When Cs2PdI4 (Immm) is calculated with r2SCAN+rVV10, the total magnetic moment per formula unit is 0.00 μB.
We ran TASK on zircon-type HoVO4 (remark: other calculations of this phase find no net moment) and found that its total magnetization per formula unit is 4.00 Bohr magnetons.
We ran DFT (r2SCAN) on Hf4NbC5 (R-3m) and found that its total magnetic moment per formula unit is 0.00 μB.
We ran DFT (r2SCAN) on PuSi (Pnma) and found that its total magnetic moment is 5.91 μB/formula unit.
We ran DFT (r2SCAN) on Pd2In (Pnma) and found that its total spin moment is 0.00 μB/formula unit.
We ran r2SCAN+rVV10 on Rb2Sc2NpS6 (C2/m) and found that its total magnetic moment is 0.00 μB per formula unit.
When K2MnO3 (Cmcm) is calculated with DFT (r2SCAN), the total spin moment is 0.00 μB/formula unit.
We ran r2SCAN+rVV10 on Cs2K2MgIn2As4 (Pbcm) and found that its total magnetic moment is 0.00 μB/formula unit.